Simulation summary

compound	symmetry	theory	remark	result
HfTaF6	Fm-3m	HSE06	doubtful: a missing or small moment may come from starting with too little spin, or none	formation energy -2.82 eV/atom
Zr2CoRu5B2	P4/mbm	r2SCAN	-	mean Bader charge (Zr) 1.71 e; mean Bader charge (Co) 0.16 e; mean Bader charge (Ru) -0.56 e; mean Bader charge (B) -0.39 e
N9Si3Y5 (110)	Cmce	r2SCAN	-	surface ionization energy 4.62 eV
Cr2IrNb3O12	I41md	r2SCAN+U	-	density 6.40 g/cm³; energy above competing phases 36 meV/atom